[r2SCAN] HoRh₂Si₂ [I4/mmm]: K_0 = 169 GPa
[SevenNet-l3i5 (machine-learned potential)] Ti₃NbCN₃ [P4/mmm]: K_0 = 279 GPa
[r2SCAN] YAgAl [P6̄2m]: K_0 = 84 GPa
[PBEsol] YAu₄Sn [P6/mmm]: K_0 = 109 GPa
[r2SCAN] La2Au4Ga3Al [P-4m2]: K_0 = 103 GPa
[r2SCAN+rVV10] potassium tin tribromide (KSnBr₃) [Pnma]: K_0 = 20 GPa
[r2SCAN] DyCuS₂ [Pnma]: K_0 = 79 GPa
[PBEsol] NaLi₃Cu₄S₄ [C2/m]: K_0 = 55 GPa
[r2SCAN] Sc2Co4SnGe [P4/nmm], on the lattice of Sc2Ir4SnGe: K_0 = 77 GPa
[r2SCAN+U] O3-lithium chromium oxide: K_0 = 139 GPa [experimental value: bulk modulus 161 GPa]
[r2SCAN] Ta₂Nb₃O₁₂ [Pbcn]: K_0 = 70 GPa
[r2SCAN] MoCrCoIr [Pmmm]: K_0 = 208 GPa
[PBEsol] LiTaRuGe [F4̄3m]: K_0 = 191 GPa
[HSE12s] LiScAgAl [F4̄3m]: K_0 = 77 GPa
[r2SCAN] La₃Zn₁₁ [Immm]: K_0 = 71 GPa
[r2SCAN] CoSi₄ [I4₁/amd]: K_0 = 152 GPa